Compound	Space group	System	Functional	Remark	Calculated bandgap energy [eV]	experimental value
Rb3PmAc2Se6	C2/m	-	HSE	4f levels left out	3.08	-
Ca3Ni7B2	P6_3/mmc	-	r²SCAN	-	0.00	-
Ni2Ge3Si	Aem2	-	GGA-PBEsol	-	0.00	-
Ta2MnPd9	I4/mmm	+2.4% strain along [100], no Poisson relaxation	HSE	not the ground state	0.00	-
K3SnSb3	Cm	-	r2SCAN+rVV10	-	0.05	-
Zr2Co	I4/mcm	-	TPSS	-	0.00	band gap = 0 eV (a metal, no gap)
Al3O3(PO4)	R3m	-	HSE	-	7.41	-
Co2SbAsSe2	P21	-	GGA-PBEsol	-	0.36	-
Pb2SBr2	R-3m	-	HSE	-	2.18	-
ZnBe2Te3	Cc	-	r²SCAN	-	2.39	-
Tl3Tb2BiSe6	C2/m	-	HSE	4f levels left out	1.14	-
Mn3Ir2PdNi6	Pmm2	-	GAM	-	0.00	-
YIn2CrS6	R3	-	HSE	-	2.62	-
FeIrPtGa	F-43m	-	HSE	-	0.00	-
Sr2Au2SSeF2	P4mm	-	HSE	-	1.33	-
Ga2Al5Bi7	R3m	-	mBEEF	-	0.00	-